Simulation summary

B substituting for Si at the ZrSi(001)/Si(111) interface, 0.49×10¹⁴ atoms/cm² by r2SCAN meta-GGA (remark: a nearly equal site gives another shift; an idealized interface; this method failed its lab check) → shift of the electron barrier (doped less clean) 0.12 eV
ordered Hf0.25Zr0.75O2 (I-42m), N-on-O substitution (N_O), Wyckoff site 8i, x = 0.25, y = 0.25, z = 0.85 by r2SCAN with HSE06 band edges (remark: further charges may be stable) → transition level above valence band (+3/+1) 1.85 eV, transition level below conduction band (+3/+1) 3.98 eV, transition level above valence band (+1/-1) 2.33 eV, transition level below conduction band (+1/-1) 3.50 eV